DFT results

r²SCAN+rVV10 predicts that Li4CaSn4Te7 (P-3m1, No. 164) has a density of 5.20 g/cm^3, a formation energy with respect to competing phases of 35 meV/atom and a cohesive energy of 3.30 eV per atom.
r²SCAN+rVV10 predicts that lead fluoroberyllate (P2_1/m, No. 11) has a density of 5.79 g/cm^3 and a cohesive energy of 4.83 eV per atom.
DFT (r2SCAN) gives RuRhP2 (P2_1/m, No. 11) a density of 8.03 g/cm^3, a formation energy with respect to competing phases of 32 meV/atom, a cohesive energy of 5.33 eV per atom and an electronic DOS g(EF) of 0.18 per eV per atom.
DFT (r2SCAN) predicts that barium manganate (I4_1/a, No. 88) has a density of 4.58 g/cm^3, a cohesive energy of 4.95 eV per atom and an electronic DOS g(EF) of 0.36 per eV per atom. Measurements on BaMnO4 (Pnma) find a density of 4.85 g/cm³.
DFT (r2SCAN) predicts that LuCr2Si2 (I4/mmm, No. 139) has a density of 6.85 g/cm^3, a formation energy with respect to competing phases of -67 meV/atom, a cohesive energy of 4.65 eV per atom and an electronic DOS g(EF) of 0.43 per eV per atom.
r²SCAN+D4 predicts that Bi3O2S2Cl (I4mm) has a density of 7.52 g/cm^3 and a formation energy with respect to competing phases of -3 meV/atom.
DFT (r2SCAN) gives KNaPdTe2 (Cmc21) a density of 4.62 g/cm^3, a formation energy with respect to competing phases of 20 meV/atom and a cohesive energy of 2.99 eV per atom.
DFT (r2SCAN) gives YPdSi3 (I4mm) a density of 5.39 g/cm^3, a formation energy with respect to competing phases of 106 meV/atom, a cohesive energy of 5.05 eV per atom and an electronic DOS g(EF) of 0.30 per eV per atom.